First-principles data

Crystal  Space group  Functional  Sommerfeld parameter γ [mJ/(mol K²)]
PtIr<sub>2</sub>Cr<sub>3</sub>Zr<sub>6</sub>  Cmmm  PBEsol+DMFT  41.86